A Ta monovacancy (V_Ta) in fergusonite holmium tantalate [C2/c] was studied in r²SCAN with HSE06 band edges, where its unpaired electron count at charge +2 equals 1, its unpaired electron count at charge +1 equals 0.00, its unpaired electron count at charge 0 equals 1, its unpaired electron count at charge -1 equals 2, its unpaired electron count at charge -2 equals 1 and its unpaired electron count at charge -3 equals 0.00.
Within r²SCAN+rVV10, TlFrS [Pnma] is found to have a hull distance of 0.0 meV atom⁻¹, a volumetric mass density of 7.00 g/cm^3 and a formation energy E_f calculated with spin–orbit coupling (SOC) of -0.861 eV per atom.
thorium nitride iodide [P4/nmm] was studied in r²SCAN and r²SCAN+rVV10, where its static relative permittivity equals 16.7.
Within r²SCAN, Ga4AgCa [Cmcm] is found to have a resistivity–mean free path product along the worst axis of 26.8 ×10⁻¹⁶ Ω m².
Ga4PdRu3 [Pmmm] was studied in r²SCAN, where its absorption cross section per unit volume of a small sphere in water from 400 to 700 nm equals 15 μm²/μm³ and its absorption cross section per unit volume of a small sphere in water from 700 to 1350 nm equals 8.3 μm²/μm³.
A (001) slab of AgBaP3O9 [P212121] (top layer O, then O and BaO, from the bulk band edges) was studied in r²SCAN, where its conduction band minimum below the vacuum level equals 1.88 eV.
Within HSE, Sn2AgNa3O6 [C2/m] is found to have a theoretical band gap of 2.38 eV.
Within r²SCAN, N on C's site next to Si on C's site in C [Fd-3m] is found to have a lowest energy found relative to the nearest-neighbour configuration for defects 2.52 Å apart in charge state +1 of 1.29 eV, a lowest energy found relative to the nearest-neighbour configuration for defects 2.95 Å apart in charge state +1 of 1.26 eV and a lowest energy found relative to the nearest-neighbour configuration for defects 3.56 Å apart in charge state +1 of 1.26 eV.
C20H14ClN [P-1] was studied in r²SCAN+rVV10, where its heat of formation equals -0.01 eV per atom.
Within HSE, V5CoO12 [P1] is found to have an electronic contribution to the dielectric constant of 7.11, an optical refractive index of 2.67, a Δn of 0.613, a sub-bandgap reflectance of 0.206 and an electronic polarizability volume of 38.6 Å³ per formula unit.
Valence-band holes in Bi2Rh [P-1] was studied in HSE06 + spin-orbit coupling, where its Seebeck coefficient α for a doping density of 1e+18/cm³ at room temperature equals 6 uV/K, its Seebeck coefficient α for a doping density of 1e+19/cm³ at room temperature equals 6 uV/K, its Seebeck coefficient α for a doping density of 1e+20/cm³ at room temperature equals 10 uV/K and its Seebeck coefficient α for a doping density of 1e+21/cm³ at room temperature equals 21 uV/K.
Within HSE06+BSE, copper(I) tetracyanoborate [P-43m] (-1.2% biaxial strain parallel to (111)) is found to have a ground-state direct-exciton binding energy of 1.553 eV, an energy of the lowest optically active exciton of 3.485 eV and a real part of the complex refractive index at 589 nm with excitonic effects of 1.967.
Within SOGGA, AgSr2O2I [R-3m] is found to have a refractive index n (λ = 193 nm) of 2.335, an extinction coefficient at 193 nm of 1.251, a n_avg (long-wavelength limit, mean over directions) of 2.086 and a birefringence n∥ − n⊥ relative to the optic axis of -0.026.
Within r²SCAN + spin-orbit coupling, Fe8Nb3Sc [R3m] is found to have a m_orb(Sc) for M ∥ c of -0.003 μ_B and a local orbital moment on Sc for spin quantisation along the a axis of -0.002 μ_B.
zirconium digermanide [Fddd] was studied in r²SCAN, where its ε2^inter(0.5 eV) equals 34, its ε2^inter(0.75 eV) equals 40, its ε2^inter(1 eV) equals 33, its ε2^inter(1.25 eV) equals 27, its ε2^inter(1.5 eV) equals 28 and its ε2^inter(2 eV) equals 24.
Ga2Ni3La3 [Cmcm] was studied in r²SCAN, where its nearest-neighbour Ni–Ga distance equals 2.52 Å and its nearest-neighbour La–Ni distance equals 2.85 Å.
Within r²SCAN, a substitutionally disordered alloy of Ta1.75Nb0.25O5 [C2/c] is found to have a mean nearest-neighbour Ta–O distance of 2.00 Å and a mean nearest-neighbour Nb–O distance of 2.01 Å.
Within r²SCAN, LiCa4B3N6 [Im-3m] (on the lattice of LiSr4B3N6) (remark: doubtful: two programs disagree under PBEsol) is found to have a wavenumber of the lowest-lying optical phonon at the Brillouin zone centre (negative if imaginary) of 34.54 cm⁻¹.
AuCeRbSe3 [Cmcm] was studied in HSE, where its theoretical band gap equals 1.38 eV.
Within r²SCAN shifted to the HSE06 gap, GaHgLiF6 [P-31c] is found to have a threshold energy for direct absorption of 1 per micrometer of 5.45 eV, a theoretical absorption edge offset above Eg of 0.70 eV, a threshold energy for direct absorption of 10 per micrometer of 6.25 eV, a direct contribution to the absorption coefficient at 589 nm of 0.00 per μm and a limiting efficiency of a 0.5-micrometre-thick solar cell based on the direct absorption spectrum of 0.0 %.
Sc3GeC [Pm-3m] was studied in r²SCAN, where its Vzz(Sc) equals -12.6 ×10²¹ V/m², its Sc-site field-gradient asymmetry parameter equals 0.00, its magnitude of e²qQ/h at the Sc site equals 66.8 MHz, its Sc NQR frequency ν_NQR (highest line) equals 14.3 MHz, its Vzz(Ge) equals 0.00 ×10²¹ V/m² and its Vzz(C) equals 0.00 ×10²¹ V/m².
Within GGA-PBEsol, Ga5PdRu4 [P4/mmm] is found to have a cell volume per atom of 13.5 Å3/atom.
Within r²SCAN, Os3O8 [Cmmm] is found to have a heat of formation of -1.02 eV per atom.
La2O2Te(101) on a Ba3As14(010) substrate was studied in r²SCAN+rVV10, where its work of separation equals 0.509 J m-2, its minimum atom–atom distance between film and substrate equals 2.44 Å and its interfacial dipole energy equals -1.84 eV.
Within r²SCAN+rVV10 with HSE06 band edges, R-3m RbPrSe2(10-14) on R-3m AgScO2(01-12) (remark: 4f levels left out) is found to have a hole barrier from RbPrSe2 into AgScO2 of 0.97 eV and an electron barrier from AgScO2 into RbPrSe2 of -0.04 eV.
Mg vacancy in MgHgSn2As4 [I-4] (in the growth that favours it most) was studied in r²SCAN+rVV10 with HSE06 band edges (remark: further charges may be stable), where its defect formation energy at the valence band maximum (q = +1) equals 1.61 eV, its defect formation energy at the valence band maximum (q = 0) equals 1.80 eV and its defect formation energy at the valence band maximum (q = -2) equals 2.20 eV.
TiSi4TaC6 [P3m1] (-1.2% biaxial strain parallel to (10-10)) was studied in GGA-PBEsol (remark: doubtful), where its resistivity ρ at 300 K equals 157.3 micro-ohm cm.
Within r²SCAN with HSE06 band edges, Ho on Cs's site in Cs2I4O11 [P21/c] (site 4e at 0.37 0.25 0.43) (remark: further charges may be stable; 4f levels left out) is found to have a (2+/0) thermodynamic transition level above the valence band edge of 2.41 eV and a (2+/0) thermodynamic transition level below the conduction band edge of 1.92 eV.
TaCu3Te2S2 [Cmm2] (temperature: 600 K) was studied in r²SCAN, where its third- to second-order force ratio F3/F2 in percent at classical thermal displacements equals 27, its four-phonon share of heat-carrying phonon scattering in per cent equals 18 and its percentage of κ_lat carried by phonon coherences equals 3.
Zn17Sc2 [R-3m] was studied in r²SCAN, where its cell volume per atom equals 14.9 Å3/atom.
C2/c Ta2O5(100) on 4H SiC(11-20) was studied in r²SCAN+rVV10, where its work of separation equals 2.23 J m-2, its minimum atom–atom distance between film and substrate equals 1.71 Å and its interfacial dipole energy equals 0.13 eV.
Within PBEsol + spin-orbit coupling, Ag2IrMg2 [I4/mmm] is found to have an electron–phonon coupling constant λ of 0.22, a relative contribution of the three lowest phonon branches to λ of 49 %, a superconducting critical temperature Tc of 0.00 K, a Tc (anisotropic) of 0.00 K, a phonon-enhanced Sommerfeld coefficient of 4.3 mJ/(K² mol of formula units) and a total density of states at EF (spin up + spin down) of 0.30 per eV per atom.